Computed values

monolayer InSe on TiSe2 by r²SCAN+rVV10 → unrelaxed work of separation 0.233 J/m², spacing 3.402 Å, work function of the contact 5.513 eV, change of vacuum level on adding the sheet -0.124 eV
1L-MoTe2 contacted by TiSe2 by r²SCAN+rVV10 → unrelaxed work of separation 0.331 J/m², spacing 3.396 Å, work function of the contact 5.521 eV, change of vacuum level on adding the sheet -0.444 eV